Calculated properties

Formula	Space group	Method	Remark	Result
orthorhombic MgS$_{3}$Zn$_{2}$	Cmc2$_{1}$	DFT (r2SCAN)	-	cell volume (Z = 4) 492.3 Å³
rhombohedral Br$_{3}$Cl$_{3}$K$_{2}$Mo	R3m	PET-OMat-S (machine-learned potential)	-	unit-cell volume (hexagonal axes, 27 atoms) 837.9 Å³; volume per atom 31.03 Å³
cubic NbTa$_{3}$	Fm-3m	DFT (PBEsol)	-	volume of the unit cell 282.3 Å³; number of formula units Z 4; volume per atom 17.64 Å³
orthorhombic FSbSr$_{2}$	Cmce	DFT (r2SCAN)	-	cell volume V 969.0 Å³; number of formula units Z 8
cubic Fe	Fm-3m	DFT (PBEsol)	doubtful	volume of the unit cell 39.46 Å³; number of atoms in the cell 4
monoclinic Cl$_{2}$NbO$_{2}$Rb	P2$_{1}$/m	r2SCAN+rVV10	-	volume of the conventional unit cell 253.1 Å³; number of atoms in the cell 12
beta-Sn	I41/amd	GFN1-xTB (tight binding)	-	cell volume V (4 atoms) 89.06 Å³
hexagonal O$_{3}$U	P6$_{3}$/mmc	r2SCAN+rVV10	-	unit-cell volume 123.4 Å³; number of atoms in the cell 8
rhombohedral HgMo$_{3}$Te$_{6}$	R3m	r2SCAN+rVV10	-	cell volume V (hexagonal axes) 787.8 Å³; number of atoms in the cell 30
orthorhombic BiCaClO$_{2}$	Cmcm	r2SCAN+rVV10	-	volume of the unit cell (Z = 4) 363.8 Å³
monoclinic Cs$_{2}$I$_{6}$SnSr	P2$_{1}$/c	DFT (r2SCAN)	-	volume of the unit cell (Z = 4) 1872 Å³
triclinic C$_{6}$H$_{18}$MnN$_{4}$Se$_{3}$Sn	P-1	r2SCAN+rVV10	-	cell volume 693.0 Å³; number of formula units Z 2; volume per atom 10.50 Å³
orthorhombic CaH$_{4}$Pb	Pmn2$_{1}$	DFT (PBEsol)	-	unit cell volume (12 atoms) 148.5 Å³; volume per atom 12.37 Å³
orthorhombic Al$_{4}$Cu$_{2}$Fe	Fmmm	DFT (r2SCAN)	-	unit cell volume 383.3 Å³; number of atoms in the cell 28
orthorhombic F$_{4}$MoO$_{2}$Rb$_{2}$	Ama2	DFT (r2SCAN)	-	volume of the unit cell 601.9 Å³; number of atoms in the cell 36
tetragonal Al$_{4}$AsP$_{2}$Sb	I-42m	GFN1-xTB (tight binding)	-	cell volume V 354.5 Å³; number of formula units Z 2
rhombohedral AsSSc$_{2}$	R-3m	LAK	-	unit-cell volume (hexagonal axes) 236.9 Å³; number of atoms in the cell 12
fcc Ni	-	DFT (PBE)	-	volume of the unit cell 43.47 Å³; number of atoms in the cell 4
hexagonal BiCrTi	P-62m	DFT (r2SCAN)	doubtful	conventional cell volume 183.1 Å³; number of atoms in the cell 9; volume per atom 20.35 Å³
triclinic AuIn$_{15}$La$_{16}$O$_{48}$	P-1	r2SCANh	-	conventional cell volume 1120 Å³; number of formula units Z 1; volume per atom 14.00 Å³
fluorite-type CoSi$_{2}$	-	DFT (r2SCAN)	-	unit cell volume (Z = 4) 151.6 Å³
monoclinic CoF$_{6}$K$_{3}$	P2$_{1}$/c	r2SCAN+U	-	unit cell volume (Z = 2) 324.6 Å³; volume per atom 16.23 Å³
trigonal Al$_{3}$AsP$_{2}$	P3m1	MACE-MPA-0 (machine-learned potential)	-	unit cell volume (Z = 1) 129.0 Å³; volume per atom 21.50 Å³
rhombohedral AgCl$_{6}$NaSn$_{2}$	R3	SevenNet-0 (machine-learned potential)	-	unit-cell volume (hexagonal axes, Z = 3) 888.4 Å³